DFT results

Task: estimate the DFT-PBEsol result for H4NF (P63mc) (at 9 GPa).
Answer: lowest zone-center optical phonon frequency (negative if imaginary) -94.44 cm-1

Task: estimate the DFT-PBEsol result for monoclinic KInSi2O6 (C2/c) (remark: doubtful).
Answer: harmonic average of the effective mass of holes over crystal directions 2.889 m_0

Q: What does r²SCAN+U give for cubic K4CaMn3F12 (Im-3m)?
A: The density-of-states mass of conduction electrons is 0.54 m_0, the effective density of states in the conduction band at 300 K is 1e+19 per cm³, the splitting between the lowest CB and the next like-spin CB is 1.57 eV, the effective hole mass is 6.4 m_0, the DOS effective mass m*_DOS (holes) is 12 m_0 and the valence band effective density of states N_v at 300 K is 1e+21 per cm³.

Task: estimate the r²SCAN+U result for trigonal PbCoOsO6 (P312).
Answer: average Bader volume per Pb atom 20.3 Å³, average Bader volume per Co atom 7.1 Å³, average Bader volume per Os atom 9.8 Å³ and average Bader volume per O atom 12.9 Å³

Q: What does DFT-HSE06 give for N vacancy in C6H4Ag2N2O5 (P21/c) (site 4e at 0.26 0.2 0.68)?
A: The ε(0/-) − E_v is 0.66 eV and the E_c − ε(0/-) is 2.24 eV.

Q: What does DFT-r2SCAN give for monoclinic Ca2Ru3B5 (C2)?
A: The compression modulus is 149 GPa.

Q: What does r²SCAN+rVV10 give for rhombohedral Hf2AsSe2 (R-3m)?
A: The daylight transmittance of a 10 nm film is 63 %, the energy width ΔE of the hyperbolic window is 0.51 eV and the average imaginary part of the interband relative permittivity (800–2500 nm) is 6.5.

Q: What does r²SCAN+U give for orthorhombic YCoO3 (300 K)?
A: The κ_L along a is 11 W/m-K, the κ_L along b is 11 W/m-K and the c-axis lattice thermal conductivity is 11 W/m-K.

Task: estimate the r²SCAN shifted to the HSE06 gap result for wurtz-stannite AgCd2GaS4.
Answer: theoretical absorption onset energy minus bandgap 0.09 eV, absorption threshold for vertical transitions at α = 10 μm⁻¹ 3.73 eV, linear absorption coefficient (direct transitions, 589 nm) 0.00 per μm and ideal solar cell efficiency η (thickness L = 0.5 μm, direct absorption) 15.9 %

Task: estimate the DFT-HSE06 result for orthorhombic Ca2RuSbO7 (Imma).
Answer: theoretical E_g 2.30 eV

Task: estimate the r²SCAN+rVV10 with HSE06 band edges result for Sn vacancy in MgIn2SnAs4 (I-42m).
Answer: ε(2+/0) − E_v 0.39 eV and E_c − ε(2+/0) 0.53 eV

Task: estimate the DFT-HSE06 result for S incorporated on the O sublattice (SO) (site 1 of 3) in monoclinic LaScGeO5 (C2/c) (5% S-doped).
Answer: theoretical widest band gap in the vicinity of the Fermi level 3.881 eV and theoretical energy separation between the highest filled and lowest empty states 3.881 eV

Q: What does DFT-r2SCAN give for trigonal SrTaAsO6 (P312) (300 K)?
A: The κ_L along a is 6.2 W/m-K, the κ_L along b is 6.2 W/m-K and the c-axis lattice thermal conductivity is 3.2 W/m-K.

Task: estimate the r²SCAN shifted to the HSE06 gap result for monoclinic FrRb5Zn2O5 (Cm).
Answer: n at 589 nm along the indicatrix axis 35° from the crystallographic c axis 1.78, refractive index n_b at 589 nm 1.86 and index of refraction at 589 nm along a principal axis tilted 38° from a 1.88

Task: estimate the DFT-r2SCAN result for trigonal Ga2AlAs2Sb (P3m1).
Answer: C44 32.23 GPa, Poisson's ratio ν_H in the Hill approximation 0.250, estimated Vickers hardness (empirical correlation) 5.798 GPa, isotropic aggregate V_P 4.863 km s⁻¹, transverse sound velocity v_t of the polycrystalline aggregate 2.808 km s⁻¹ and θ_D from the mean sound velocity 317.9 K

Q: What does DFT-r2SCAN give for tetragonal LaY2Mg5 (I4/mmm)?
A: The cell volume per atom is 27.2 Å^3/atom.

Q: What does DFT-r2SCAN give for orthorhombic Sr4InSi3 (Pmm2)?
A: The theoretical E_g is 0.00 eV.

Task: estimate the DFT-HSE06 result for triclinic C12H28O4P2Se4 (P-1).
Answer: theoretical E_g 3.33 eV

Q: What does rVV10 give for trigonal ZnP2 (P-3m1)?
A: The lowest zone-center optical phonon frequency (negative if imaginary) is 110.6 cm-1.

Q: What does r²SCAN+rVV10 give for GaAs (100)/BeTe (100), lattice match 2?
A: The work per unit area to separate the interface into two free surfaces is 2.57 J m⁻², the shortest nearest-neighbor distance across the interface is 2.25 Å and the interface dipole is -0.401 eV.

Task: estimate the vdW-DF-C09 result for Cs2PbF6 (P-3m1).
Answer: formation energy -2.74 eV atom⁻¹

Task: estimate the DFT (LDA) result for orthorhombic SrCdZn2In (Imm2).
Answer: density of states N(E) averaged over approximately E_F ± 0.2 eV 0.474 states/eV per atom

Task: estimate the r²SCAN+rVV10 result for non-crystalline (La2O3)0.89(Al2O3)0.11 (remark: a learned potential made the glass).
Answer: electronic dielectric constant 4.20 and static dielectric constant ε_0 27.4

Q: What does DFT-r2SCAN give for cubic PaCo2Zn (Fm-3m)?
A: The calculated density is 11.09 g/cm³, the energy relative to the most stable decomposition products is 136 meV/atom, the crystal binding energy relative to isolated atoms is 4.41 eV atom⁻¹ and the density of states at the Fermi level is 0.39 per eV per atom.